Mg6Sb2PN (Fm-3m) | r2SCAN | per-atom electron population of the occupied N(2p) states: 5.0 | N 2p-band center vs. VBM (occupied states): -3.74 eV